| Compound | Space group | Method | Result |
|---|---|---|---|
| Sc6MgSb2 | P-62m | r²SCAN | zz component of the Mg electric-field-gradient tensor in its principal axis system 0.93 ×10²¹ V/m²; quadrupole asymmetry parameter for magnesium 0.00; modulus of the magnesium nuclear quadrupole coupling e²Qq/h 4.47 MHz; highest-frequency Mg NQR line 1.34 MHz; zz component of the Sb electric-field-gradient tensor in its principal axis system 2.21 ×10²¹ V/m²; quadrupole asymmetry parameter for antimony 0.00 |
| CaAc2TlN | P4/mmm | r²SCAN+rVV10 | zz component of the Ca electric-field-gradient tensor in its principal axis system -7.14 ×10²¹ V/m²; quadrupole asymmetry parameter for calcium 0.00; modulus of the calcium nuclear quadrupole coupling e²Qq/h 7.05 MHz; highest-frequency Ca NQR line 1.51 MHz; zz component of the Ac electric-field-gradient tensor in its principal axis system -48.2 ×10²¹ V/m²; quadrupole asymmetry parameter for actinium 0.26 |
| NiPdPt4 | P4/mmm | r²SCAN | zz component of the Ni electric-field-gradient tensor in its principal axis system 2.14 ×10²¹ V/m²; quadrupole asymmetry parameter for nickel 0.00; modulus of the nickel nuclear quadrupole coupling e²Qq/h 8.37 MHz; highest-frequency Ni NQR line 4.19 MHz |
| RbMgScBr6 | P-31c | r²SCAN+rVV10 | zz component of the Rb electric-field-gradient tensor in its principal axis system -2.42 ×10²¹ V/m²; quadrupole asymmetry parameter for rubidium 0.00; modulus of the rubidium nuclear quadrupole coupling e²Qq/h 7.81 MHz; highest-frequency Rb NQR line 3.90 MHz; zz component of the Mg electric-field-gradient tensor in its principal axis system -0.052 ×10²¹ V/m²; quadrupole asymmetry parameter for magnesium 0.00 |
| Ca2Ag2Al | C2/m | r²SCAN | zz component of the Al electric-field-gradient tensor in its principal axis system 1.52 ×10²¹ V/m²; quadrupole asymmetry parameter for aluminum 0.04; modulus of the aluminum nuclear quadrupole coupling e²Qq/h 5.39 MHz; highest-frequency Al NQR line 1.62 MHz |
| AgVO(AsO4) | C2/c | r²SCAN+U | zz component of the As electric-field-gradient tensor in its principal axis system 1.94 ×10²¹ V/m²; quadrupole asymmetry parameter for arsenic 0.38; modulus of the arsenic nuclear quadrupole coupling e²Qq/h 14.6 MHz; highest-frequency As NQR line 7.48 MHz |
| LaSbS3 | P2_1/c | r²SCAN+rVV10 | zz component of the La electric-field-gradient tensor in its principal axis system 11.8 ×10²¹ V/m²; quadrupole asymmetry parameter for lanthanum 0.94; modulus of the lanthanum nuclear quadrupole coupling e²Qq/h 58.7 MHz; highest-frequency La NQR line 11.4 MHz; zz component of the Sb electric-field-gradient tensor in its principal axis system -26.7 ×10²¹ V/m²; quadrupole asymmetry parameter for antimony 0.21 |
| TaRhP | Pnma | r²SCAN | zz component of the Ta electric-field-gradient tensor in its principal axis system -10.3 ×10²¹ V/m²; quadrupole asymmetry parameter for tantalum 0.29; modulus of the tantalum nuclear quadrupole coupling e²Qq/h 791 MHz; highest-frequency Ta NQR line 168 MHz; zz component of the Rh electric-field-gradient tensor in its principal axis system 1.70 ×10²¹ V/m²; quadrupole asymmetry parameter for rhodium 0.17 |